AgB₂F₈ in C2/m by r2SCAN+rVV10 and HSE06 → ν of the strongest IR band 1048 1/cm, intensity of the strongest infrared line 1928 km/mol, total integrated IR intensity 5880 km/mol, maximum polar LO phonon wavenumber 1272 1/cm
CaPdF₆(01-12) on top of Al₄C₃(0001) by r2SCAN+rVV10 → work of separation 2.59 J/m², minimum atom–atom distance between film and substrate 1.71 Å, interfacial dipole 2.88 eV